Computed values

LaAu2Ga3 in C2/m, no. 12 by DFT (r2SCAN) → ε2^inter(0.5 eV) 102, ε2^inter(0.75 eV) 55, ε2^inter(1 eV) 33, ε2^inter(1.25 eV) 25, ε2^inter(1.5 eV) 24, ε2^inter(2 eV) 19
MnCo2Al4 in R-3m, no. 166 by DFT (r2SCAN) → ε2^inter(0.5 eV) 25, ε2^inter(0.75 eV) 27, ε2^inter(1 eV) 23, ε2^inter(1.25 eV) 29, ε2^inter(1.5 eV) 23, ε2^inter(2 eV) 16
YSb4Te7 in P-3m1 by r²SCAN+rVV10 → ε2^inter(0.5 eV) 24, ε2^inter(0.75 eV) 7.9, ε2^inter(1 eV) 8.1, ε2^inter(1.25 eV) 14, ε2^inter(1.5 eV) 25, ε2^inter(2 eV) 35
Y8Pd24Al in Pm-3m, no. 221 by DFT (r2SCAN) → ε2^inter(3 eV) 18, ε2^inter(5 eV) 7.6
Ba3Pd2In9 in Immm, no. 71 by DFT (r2SCAN) → ε2^inter(0.5 eV) 70, ε2^inter(0.75 eV) 53, ε2^inter(1 eV) 41, ε2^inter(1.25 eV) 32, ε2^inter(1.5 eV) 24, ε2^inter(2 eV) 19
TaRh2 in Pnma, no. 62 by DFT (r2SCAN) → ε2^inter(0.5 eV) 67, ε2^inter(0.75 eV) 54, ε2^inter(1 eV) 41, ε2^inter(1.25 eV) 39, ε2^inter(1.5 eV) 25, ε2^inter(2 eV) 23
AgZnAl in P3m1, no. 156 by DFT (r2SCAN) → ε2^inter(0.5 eV) 126, ε2^inter(0.75 eV) 136, ε2^inter(1 eV) 84, ε2^inter(1.25 eV) 57, ε2^inter(1.5 eV) 44, ε2^inter(2 eV) 26
Sc2IrGa in P4/mmm, no. 123 by DFT (r2SCAN) → ε2^inter(3 eV) 12, ε2^inter(5 eV) 13
Sc4Ru3Ir in I4/mmm by DFT (r2SCAN) → ε2^inter(0.5 eV) 32, ε2^inter(0.75 eV) 10, ε2^inter(1 eV) 4.8, ε2^inter(1.25 eV) 4.1, ε2^inter(1.5 eV) 5.2, ε2^inter(2 eV) 9.9
HfCo3B2 in P6/mmm, no. 191 by DFT (r2SCAN) → ε2^inter(3 eV) 13, ε2^inter(5 eV) 8.6
Ca10Pt7Si3 in P6_3/mcm, no. 193 by DFT (r2SCAN) → ε2^inter(0.5 eV) 57, ε2^inter(0.75 eV) 35, ε2^inter(1 eV) 35, ε2^inter(1.25 eV) 35, ε2^inter(1.5 eV) 26, ε2^inter(2 eV) 15
Au12Zn3Al in P4/mmm, no. 123 by DFT (r2SCAN) → ε2^inter(0.5 eV) 53, ε2^inter(0.75 eV) 26, ε2^inter(1 eV) 13, ε2^inter(1.25 eV) 7.2, ε2^inter(1.5 eV) 4.7, ε2^inter(2 eV) 6.6
MgPd5As2 in C2/m, no. 12 by DFT (r2SCAN) → ε2^inter(0.5 eV) 66, ε2^inter(0.75 eV) 53, ε2^inter(1 eV) 34, ε2^inter(1.25 eV) 30, ε2^inter(1.5 eV) 25, ε2^inter(2 eV) 17
CrNi9In2 in P4/mmm, no. 123 by DFT (r2SCAN) → ε2^inter(0.5 eV) 78, ε2^inter(0.75 eV) 77, ε2^inter(1 eV) 80, ε2^inter(1.25 eV) 57, ε2^inter(1.5 eV) 44, ε2^inter(2 eV) 23
Ba4Pt2Au in I-42d, no. 122 by DFT (r2SCAN) → ε2^inter(3 eV) 6.1, ε2^inter(5 eV) 5.1
Y4TlIn3 in P4/mmm, no. 123 by DFT (r2SCAN) → ε2^inter(0.5 eV) 16, ε2^inter(0.75 eV) 22, ε2^inter(1 eV) 44, ε2^inter(1.25 eV) 42, ε2^inter(1.5 eV) 32, ε2^inter(2 eV) 24
LaC in C2/m, no. 12 by r²SCAN+rVV10 → ε2^inter(0.5 eV) 26, ε2^inter(0.75 eV) 26, ε2^inter(1 eV) 26, ε2^inter(1.25 eV) 19, ε2^inter(1.5 eV) 13, ε2^inter(2 eV) 7.2
La3Ag3In8 in Immm, no. 71 by DFT (r2SCAN) → ε2^inter(0.5 eV) 50, ε2^inter(0.75 eV) 47, ε2^inter(1 eV) 47, ε2^inter(1.25 eV) 42, ε2^inter(1.5 eV) 39, ε2^inter(2 eV) 25
Mg5Pd6Pt in Immm by DFT (r2SCAN) → ε2^inter(0.5 eV) 61, ε2^inter(0.75 eV) 40, ε2^inter(1 eV) 36, ε2^inter(1.25 eV) 30, ε2^inter(1.5 eV) 21, ε2^inter(2 eV) 16
LaCo2B2C in I4/mmm by DFT (r2SCAN) → ε2^inter(3 eV) 9.5, ε2^inter(5 eV) 6.5
YMgSb in I4/mmm, no. 139 by r²SCAN+rVV10 → ε2^inter(0.5 eV) 21, ε2^inter(0.75 eV) 25, ε2^inter(1 eV) 16, ε2^inter(1.25 eV) 13, ε2^inter(1.5 eV) 13, ε2^inter(2 eV) 11
CaPtGe2Si in I4mm by DFT (r2SCAN) → ε2^inter(3 eV) 21, ε2^inter(5 eV) 7.7
ZrTiNi2 in R-3m, no. 166 by DFT (r2SCAN) → ε2^inter(3 eV) 15, ε2^inter(5 eV) 9.3
ScZrAu4 in P4/mmm, no. 123 by DFT (r2SCAN) → ε2^inter(0.5 eV) 13, ε2^inter(0.75 eV) 12, ε2^inter(1 eV) 20, ε2^inter(1.25 eV) 18, ε2^inter(1.5 eV) 18, ε2^inter(2 eV) 22